Simulation summary

formula, space group, functional, remark, result
Ta2Cr2AlC3, P63/mmc, MGGAC, another spin order may be lower, net moment 3.09 μB/formula unit
G-phase Co₁₆Sc₆Si₇, -, r²SCAN, -, net magnetic moment 0.00 μB per formula unit
VPbNa₂Br₆, R3, r2SCAN+U+rVV10, -, magnetic moment 3.0 μB per formula unit
FeRbO₆I, P312, vdW-DF-cx, -, total spin moment 2.00 μB per formula unit
C15 Pt₂La, -, optB88-vdW, -, net magnetic moment 0.00 μB per formula unit
Dy2SbO2, I4/mmm, r²SCAN, other calculations of this phase find no net moment, total spin moment per formula unit 9.87 μB
PdCoGe, Cmcm, PBEsol, -, net magnetic moment 0.00 μB/formula unit
Sc5Pt2In4, Pbam, r²SCAN, the magnetic order is undecided, total spin moment per formula unit 0.33 μB